Simulation summary

Q: What does DFT-r2SCAN give for CsLiWO4 [Cc]?
A: The theoretical density is 4.48 g/cc, the E_compound − E_competing phases is -25 meV/atom and the cohesion energy is 5.51 eV per atom.

Q: What does DFT-r2SCAN give for filled skutterudite LaRu4Sb12 (ε_[001] = +0.75%, uniaxial)?
A: The theoretical density is 8.145 g/cc, the average nearest-neighbor distance is 2.681 Å, the shortest bond length from La to its first coordination sphere is 3.504 Å, the maximum first-shell La–neighbour separation r_max is 3.536 Å and the average lateral strain is -0.147 %.

Task: estimate the DFT-r2SCAN result for AlMgN3Sr2 [P21/c].
Answer: theoretical density 4.30 g/cc, E_compound − E_competing phases 45 meV/atom and cohesion energy 4.37 eV per atom

Q: What does DFT-r2SCAN give for ErIrNi4 [P6/mmm]?
A: The theoretical density is 11.69 g/cc, the E_compound − E_competing phases is 70 meV/atom and the density of states at the Fermi level is 0.63 per eV per atom.

Task: estimate the r2SCAN+rVV10 result for non-crystalline Si0.69La0.21Al0.1Ox (remark: a learned potential made the glass).
Answer: mass per unit volume 3.39 g/cc

Q: What does DFT-r2SCAN give for Fe6MnSi [Cmmm]?
A: The theoretical density is 7.47 g/cc, the E_compound − E_competing phases is 84 meV/atom, the cohesion energy is 4.54 eV per atom and the density of states at the Fermi level is 0.53 per eV per atom.

Q: What does r2SCAN+rVV10 give for Bi2Sn3Te6 [R-3m]?
A: The theoretical density is 6.97 g/cc, the E_compound − E_competing phases is 0 meV/atom and the cohesion energy is 3.02 eV per atom.

Task: estimate the DFT-r2SCAN result for ordered Mg0.5Zn0.25Cd0.25O [C2/m].
Answer: theoretical density 5.792 g/cc, average nearest-neighbor distance 2.114 Å, cell parameter a 10.26 Å, cell length b 3.071 Å, lattice constant c 5.363 Å and β (conventional cell) 99.83 degrees

Task: estimate the DFT-PBEsol result for SbSe4Te [P2/m].
Answer: theoretical density 6.00 g/cc, E_compound − E_competing phases 33 meV/atom and density of states at the Fermi level 0.34 per eV per atom

Task: estimate the r2SCAN+rVV10 result for BaLa2O5Pd [P4/mbm].
Answer: theoretical density 7.18 g/cc, E_compound − E_competing phases -35 meV/atom and cohesion energy 6.22 eV per atom

Task: estimate the r2SCAN+rVV10 result for non-crystalline Nb0.54Hf0.46Ox (remark: a learned potential made the glass).
Answer: mass per unit volume 6.35 g/cc

Q: What does DFT-r2SCAN give for ClCu64 [Fm-3m] (ISPIN = 1)?
A: The theoretical density is 8.96 g/cc, the cohesion energy is 3.79 eV per atom and the density of states at the Fermi level is 0.271 per eV per atom.

Task: estimate the r2SCAN+rVV10 result for Nb3Te4 [P63/m].
Answer: theoretical density 7.20 g/cc, E_compound − E_competing phases -33 meV/atom, cohesion energy 4.89 eV per atom and density of states at the Fermi level 0.48 per eV per atom

Task: estimate the DFT-r2SCAN result for Al4CoGe2Y2 [I4/mmm].
Answer: theoretical density 4.95 g/cc, E_compound − E_competing phases -53 meV/atom, cohesion energy 4.59 eV per atom and density of states at the Fermi level 0.20 per eV per atom

Task: estimate the r2SCAN+rVV10 result for non-crystalline Hf0.49Ti0.29Al0.22Ox (remark: a learned potential made the glass).
Answer: mass per unit volume 6.82 g/cc

Q: What does DFT-r2SCAN give for Al2OSc6 [Fm-3m]?
A: The theoretical density is 3.28 g/cc, the E_compound − E_competing phases is 40 meV/atom, the cohesion energy is 4.76 eV per atom and the density of states at the Fermi level is 0.82 per eV per atom.

Q: What does DFT-r2SCAN give for Cu3Ta4O12 [R32]?
A: The theoretical density is 8.41 g/cc, the E_compound − E_competing phases is 65 meV/atom, the cohesion energy is 6.46 eV per atom and the density of states at the Fermi level is 0.34 per eV per atom.

Q: What does r2SCAN+rVV10 give for amorphous Ge32P12S38Te18 (remark: a learned potential made the glass)?
A: The mass per unit volume is 3.76 g/cc.

Task: estimate the r2SCAN+rVV10 result for non-crystalline titanium zirconium oxide (Zr/(Ti+Zr) = 0.12) (remark: a learned potential made the glass).
Answer: mass per unit volume 4.10 g/cc

Task: estimate the r2SCAN+rVV10 result for non-crystalline Hf0.53Al0.47Ox (remark: a learned potential made the glass).
Answer: mass per unit volume 7.03 g/cc

Q: What does DFT-r2SCAN give for ZnGaGeN3 [Cc]?
A: The theoretical density is 6.07 g/cc and the cohesion energy is 4.19 eV per atom.

Q: What does DFT-r2SCAN give for ordered Ta2Ge0.5Si0.5 [I422]?
A: The theoretical density is 13.95 g/cc, the average nearest-neighbor distance is 2.620 Å, the cell parameter a is 6.188 Å, the lattice constant c is 5.128 Å and the average Ta-site bond length (15 nearest neighbors) is 3.037 Å.

Q: What does DFT-r2SCAN give for AcNbO4 [I41/a]?
A: The theoretical density is 6.94 g/cc, the E_compound − E_competing phases is -105 meV/atom and the cohesion energy is 6.98 eV per atom.

Task: estimate the r2SCAN+rVV10 result for amorphous Al55Ca26P19 oxide (remark: a learned potential made the glass).
Answer: mass per unit volume 2.93 g/cc

Task: estimate the r2SCAN+rVV10 result for non-crystalline Hf-Al-O-N (cation ratio Hf:Al = 64:36, N/(N+O) = 0.47) (remark: a learned potential made the glass).
Answer: mass per unit volume 8.07 g/cc

Task: estimate the r2SCAN+rVV10 result for non-crystalline Si0.35Al0.26Ca0.23B0.16Ox (remark: a learned potential made the glass).
Answer: density (d) 2.616 g/cc, modulus of elasticity 71.607 GPa, mean cationic coordination number ⟨CN⟩ 4.464, average nearest-neighbor bond length 1.894 Å and energy of formation -3.076 eV per atom

Q: What does DFT-r2SCAN give for FeSi3 [Cmcm]?
A: The theoretical density is 4.39 g/cc, the E_compound − E_competing phases is 125 meV/atom, the cohesion energy is 4.76 eV per atom and the density of states at the Fermi level is 0.28 per eV per atom.

Q: What does DFT-r2SCAN give for GeIrO5Sr [C2/c]?
A: The theoretical density is 7.01 g/cc.

Task: estimate the DFT-r2SCAN result for GaLaO5Zr [C2/c].
Answer: theoretical density 5.63 g/cc

Q: What does rev-vdW-DF2 give for Sn2Te3 [R-3m]?
A: The theoretical density is 6.50 g/cc, the E_compound − E_competing phases is 33 meV/atom and the density of states at the Fermi level is 0.50 per eV per atom.

Q: What does DFT-r2SCAN give for Sc2HfC2Br [P63/mmc]?
A: The theoretical density is 6.73 g/cc, the E_compound − E_competing phases is -15 meV/atom, the cohesion energy is 6.34 eV per atom and the density of states at the Fermi level is 0.22 per eV per atom.

Q: What does r2SCAN+rVV10 give for non-crystalline Ge–As–Se–S (31 at.% Ge, 22 at.% As, 21 at.% Se and 26 at.% S) (remark: a learned potential made the glass)?
A: The mass per unit volume is 4.04 g/cc.